Computed values

## tetragonal intermetallic FeSn₂ in #140
DFT-r2SCAN results
rigidity modulus: 61.2 GPa
Young's modulus E: 147 GPa
Poisson's ratio (μ): 0.20
density: 8.45 g/cm3
bulk modulus under hydrostatic loading: 81.3 GPa
AU: 0.22

## GaPO4 in Cc
DFT-r2SCAN results
ΔE(VB1–VB2): 0.00 eV

## monoclinic lead cadmium chloride PbCdCl₄ in #12
r²SCAN+rVV10 shifted to the HSE06 gap results
static refractive index n(0): 1.97
optical dielectric constant: 3.86
index of refraction at 589 nm: 2.02
birefringence in the long-wavelength limit: 0.108
birefringence at a wavelength of 589 nm: 0.118
constringence: 26

## Ta(110) [Im3̄m] on GeSe(100) [Pnma], lattice match 2
r²SCAN+rVV10 results
remark: this method failed a lab check: work of separation
W_sep: 2.75 J m-2

## trigonal Si₃NbHf₂N₆ in #156
MACE-MPA-0 (machine-learned potential) results
lowest ω_opt(Γ) (< 0 if imaginary): -198.6 cm-1

## Cu2MgTiS2Se2 in Fmm2
DFT-PBEsol results
remark: doubtful
me*: 0.72 m_0

## rhombohedral intermetallic Ta₃Nb₃Sn₂ in #155
DFT-r2SCAN results
total magnetic moment per atom: 0.0 μB per atom

## trigonal Al₂BP₃ in #156, +3% [0001] uniaxial strain
DFT-r2SCAN results
strain energy: 10.77 meV per atom
uniaxial stress (tension positive): 6.555 GPa

## ScTiAl2 in P4/mmm
DFT-r2SCAN results
largest sphere-integrated spin magnetic moment: 1.16 μ_B

## BaF₂(111) [Fm3̄m] on SnSb₂Te₄(0001) [R3̄m]
r²SCAN+rVV10 with HSE06 band edges results
Ev(film) - Ev(substrate): -4.22 eV
Ec(film) - Ec(substrate): 4.39 eV

## cubic nickel manganese telluride NiMnTe in #216
DFT-r2SCAN results
3d-projected local density of states at the Fermi level per eV per nickel atom: 0.040
3d-projected local density of states at the Fermi level per eV per manganese atom: 0.007
5s-projected local density of states at the Fermi level per eV per tellurium atom: 0.001
5p-projected local density of states at the Fermi level per eV per tellurium atom: 0.051

## orthorhombic scandium tin antimonide Sc₂SnSb in #63, boron in an interstitial position
DFT-r2SCAN results
B binding energy (one added atom): -1.55 eV
relaxation volume of one B interstitial: -0.2 Å3
Δμ_tot of the cell upon incorporation of a single B atom: 0.00 μ_B

## LiCeCl5 in C2/c
r²SCAN+SOC results
VB spin splitting: 0.00 meV
spin-splitting coefficient αVB: 0.00 eV Å
conduction-band spin splitting: 0.00 meV
linear spin-splitting coefficient of the conduction band: 0.00 eV Å

## monoclinic AgPtTeO₆ in #15, T = 300 K
DFT-r2SCAN results
median MFP of heat-carrying phonons: 42 nm
thermal-conductivity-weighted median phonon group velocity: 2.4 km/s
median phonon scattering time for heat-carrying modes: 16 ps

## monoclinic Co₅SbO₈ in #15
r²SCAN+U results
mean Bader atomic volume of cobalt: 9.7 Å3
mean Bader atomic volume of antimony: 8.8 Å3
mean Bader atomic volume of oxygen: 12.3 Å3

## CuPt-type PdAg, indium on the palladium site, substituted fraction x = 1/16
DFT-r2SCAN results
remark: doubtful
ΔE_sub: -1.0 eV

## tetragonal intermetallic Sc₄AgGa₃ in #123
DFT-r2SCAN results
resistivity temperature coefficient α at 300 K: 0.35 % per K
electrical resistivity at 77 K: 9.2 micro-ohm cm
8 nm wire resistivity at 300 K along the best of three axes: 68 micro-ohm cm
current-weighted MFP at 300 K: 4.6 nm
Drude lifetime τD at T = 300 K: 12 fs
Wiedemann–Franz electronic thermal conductivity at 300 K: 15 W/(m·K)

## monoclinic SiSe₂ in #14, fluorine on the selenium site, on the 4e position, fractional coordinates 0.28, 0.03, 0.62
DFT-HSE06 results
trap level Et − Ev (+/-): 1.98 eV
trap depth Ec − Et (+/-): 1.11 eV

## triclinic C₂₆H₂₂Cu₃N₈O₁₀ in #2
r²SCAN+rVV10 results
electron effective mass for density of states calculations: 13 m_0
effective density of states in the conduction band at 300 K: 1.2e+21 per cm³
gap to the next-higher conduction band in the same spin channel: 0.25 eV
energy offset to the CBM of the other spin channel: 0.26 eV
hole effective mass mp*: 3.1 m_0
m*_DOS,h: 5.6 m_0

## trigonal strontium nickel copper silicide SrNiCuSi in #164
DFT-r2SCAN results
plasma frequency: 4.80 eV
r.m.s. Fermi speed: 6.65 ×10⁵ m/s
resistivity–mean free path product (ρλ): 15.8 ×10⁻¹⁶ Ω m²
smallest principal plasma frequency: 1.35 eV
ħω_p (max): 5.81 eV
best-axis ρλ: 11.1 ×10⁻¹⁶ Ω m²

## trigonal strontium aluminum hafnium oxide Sr₃Al₂HfO₈ in #164
DFT-r2SCAN results
ΔEf: -3.3 eV/atom

## hexagonal yttrium hafnium cobalt arsenide YHfCoAs₂ in #186
DFT-r2SCAN results
mean Bader atomic volume of yttrium: 15.5 Å3
mean Bader atomic volume of hafnium: 13.7 Å3
mean Bader atomic volume of cobalt: 13.9 Å3
mean Bader atomic volume of arsenic: 25.2 Å3

## orthorhombic barium niobium oxide Ba₄Nb₁₄O₂₃ in #65
DFT-r2SCAN results
remark: metallic, and in good metals electrons carry most of the heat
κe at 300 K (Wiedemann–Franz, PBEsol): 10 W/(m·K)
Pugh ratio (K/G): 1.85
longitudinal wave speed cL: 6.76 km/s
sound velocity vT (shear mode): 3.79 km/s
average sound velocity: 4.22 km/s
Debye temperature TD: 532 K
minimum lattice thermal conductivity: 1.4 W/(m·K)

## tetragonal intermetallic Hf₅Pd in #123
MACE-MPA-0 (machine-learned potential) results
lowest ω_opt(Γ) (< 0 if imaginary): 52.36 cm-1